Simulation summary

When PbBaBO3Br (No. 143) (biaxially strained by -2.4% in the (0001) plane) is calculated with HSE06, the calculated lowest direct bandgap is 5.276 eV. We ran r2SCAN on the Ba-Zn-Al compound BaZn3Al3 (No. 11) and found that its Ba 5p PDOS per atom integrated over occupied states is 6.0, its normalized first moment of the occupied Ba 5p projected density of states about EF is -13.75 eV, its Zn 3d PDOS per atom integrated over occupied states is 9.9, its normalized first moment of the occupied Zn 3d projected density of states about EF is -7.72 eV, its Al 3p PDOS per atom integrated over occupied states is 2.8 and its normalized first moment of the occupied Al 3p projected density of states about EF is -3.40 eV. When scandium zirconium tin nitride (Sc2ZrSnN) (No. 123) is calculated with r2SCAN, the magnitude of CQ(N) is 0.035 MHz and the N NQR frequency ν_NQR (highest line) is 0.026 MHz. We ran r2SCAN on the Lu_Hf-Y_Hf associate in baddeleyite-type HfO2 and found that its association energy (> 0 is attractive) for Lu_Hf^-1 + Y_Hf^-1 ⇌ (Lu_Hf-Y_Hf)^-2 is -0.19 eV. We ran r²SCAN shifted to the HSE06 gap on francium sodium mercury fluoride (FrNaHgF6) (No. 149) and found that its long-wavelength limit of the optical refractive index n∞ is 1.66, its ε_inf is 2.77, its refractive index n (λ = 589 nm) is 1.77, its long-wavelength birefringence is 0.000, its optical birefringence at 589 nm is 0.013 and its absorption threshold for vertical transitions at α = 1 μm⁻¹ is 2.57 eV. When CaLaCu4Si2 (P-6m2) is calculated with r2SCAN, the Si 3p PDOS per atom integrated over occupied states is 3.6 and the normalized first moment of the occupied Si 3p projected density of states about EF is -3.26 eV. When electrons as charge carriers in palladium tin sulfide (PdSnS) (No. 29) is calculated with HSE06+SOC, the Seebeck coefficient α for a doping density of 1e+18/cm³ at 900 K is -98 μV/K, the Seebeck coefficient α for a doping density of 1e+19/cm³ at 900 K is -164 μV/K, the Seebeck coefficient α for a doping density of 1e+20/cm³ at 900 K is -222 μV/K and the Seebeck coefficient α for a doping density of 1e+21/cm³ at 900 K is -92 μV/K. When francium sodium bromide (FrNaBr2) (No. 129) is calculated with r²SCAN+rVV10, the ΔHf is -1.85 eV per atom. We ran r²SCAN+rVV10 on C8H12N4 (No. 2) and found that its electron effective mass m* is 3.32 m_e. When the Ta-Nb compound Ta3Nb5 (No. 123) is calculated with r2SCAN, the Ta 5d projected DOS at the Fermi level (states/eV per Ta atom) is 1.14 and the Nb 4d projected DOS at the Fermi level (states/eV per Nb atom) is 1.23. When manganese cobalt germanide (Mn3Co4Ge) (No. 139) (under biaxial strain of +1.6% in the (100) plane, other dimensions fixed) is calculated with PET-OMat-S (machine-learned potential) (remark: without LO-TO splitting), the ω_max(Γ) is 274 cm-1. When TiSi2C3 (No. 156) (biaxially strained by -0.5% in the (10-10) plane) is calculated with PBEsol, the calculated E_gap is 1.22 eV. When copper indium chromium selenide (CuInCr4Se8) (No. 119) is calculated with PBEsol+DMFT, the largest lasting magnetic moment of any d shell in the paramagnetic regime is 3.191 μ_B and the max. instantaneous d moment is 3.412 μ_B. When the (110) surface plane of Ca-Au-In compound CaAuIn2 (No. 63) (8.4 Å thick film) is calculated with r2SCAN, the surface formation energy is 0.90 J m⁻². When dysprosium indium carbide (Dy3InC) (No. 221) is calculated with r2SCAN, the CIELAB lightness L* is 73, the CIELAB red-green coordinate a* is 1, the CIE 1976 b* coordinate is -4 and the CIELAB chroma C* is 4. We ran r2SCAN on cubic BaZrO3 (Pm-3m) and found that its static relative permittivity is 54.3. Experimentally, it has a static permittivity of 40 (perovskite, ceramic). We ran r2SCAN on KC3O3 (No. 70) and found that its energy above the convex hull is 264 meV per atom, its atomization energy per atom is 5.62 eV per atom and its crystallographic density Dx is 2.05 g/cc. When Cmcm ZrGe2(010) on I41/amd TiO2(112) is calculated with r²SCAN+rVV10, the shortest film–substrate distance is 2.04 Å and the interface dipole potential is -1.67 eV. We ran r²SCANh on face-centered cubic Ir and found that its incompressibility is 396 GPa. Measurements on it find a bulk modulus of 355 GPa (fcc). We ran r2SCAN on nickel gallium chromium sulfide (NiGaCr4S8) (No. 216) and found that its vibrational contribution to the free energy at 50 K is 47 meV per atom, its vibrational contribution to the free energy at 100 K is 45 meV per atom, its vibrational contribution to the free energy at 200 K is 34 meV per atom, its vibrational contribution to the free energy at 298 K is 14 meV per atom, its vibrational contribution to the free energy at 600 K is -88 meV per atom and its vibrational contribution to the free energy at 1000 K is -282 meV per atom. When interstitial H in BeZnSi2P4 (I-4) is calculated with HSE06, the (+1/-1) CTL above the VBM is 1.36 eV and the (+1/-1) CTL below the CBM is 0.61 eV. When BaFeSe2O8 (No. 2) (T/K = 300) is calculated with r²SCAN+U, the lattice heat conductivity is 2.0 W/mK, the lattice thermal conductivity κl in the absence of isotopic disorder is 2.0 W/mK, the κ_lat (grain size 100 nm) is 1.7 W/mK, the phononic thermal diffusivity is 0.90 mm²/s, the isochoric heat capacity Cv is 2.23 MJ/(m³ K) and the specific-heat-weighted anharmonic phonon linewidth in percent of frequency is 3.3. We ran r²SCAN+U on RaCuFeF7 (C2) and found that its electron effective mass m* is 40.00 m_e. We ran r²SCAN+rVV10 on C12H21ClN2O (No. 2) and found that its V/N is 8.4 A^3/atom. When CuInS2 (R3m) is calculated with r2SCAN, the real part of the dielectric function at 633 nm is 7.4 and the dielectric loss factor ε″ at 633 nm wavelength is 4.3. We ran r2SCAN on the Pd-Pt-Ag-Au compound Pd4PtAgAu2 (No. 123) and found that its ΔHf is -0.06 eV per atom. When Ba2Pt2Au (Immm) is calculated with r2SCAN, the real part of the dielectric function at 633 nm is 1.6 and the dielectric loss factor ε″ at 633 nm wavelength is 12. When FeAsO2Cl (No. 11) is calculated with r²SCAN+U, the ⟨q_Bader⟩(Fe) is 1.45 e, the ⟨q_Bader⟩(As) is 1.80 e, the ⟨q_Bader⟩(O) is -1.26 e and the ⟨q_Bader⟩(Cl) is -0.72 e. We ran r2SCAN on the (010) surface plane of Nb2Ti4GaScO16 (No. 3) and found that its surface formation energy is 1.14 J m⁻². We ran r²SCAN+rVV10 on Hf4AsTe5 (No. 12) and found that its real part of the dielectric function at 633 nm is 2.7 and its dielectric loss factor ε″ at 633 nm wavelength is 18. We ran r2SCAN on the (100) surface of Zr6As2O (C2/m) and found that its surface formation energy is 1.78 J m⁻². When Te_O in AgLaOTe (No. 129) is calculated with HSE06 (remark: further charges may be stable), the (+1/0) CTL above the VBM is 0.17 eV, the donor ionization energy (+1/0) is 2.23 eV, the (0/-2) CTL above the VBM is 2.06 eV and the (0/-2) CTL below the CBM is 0.33 eV.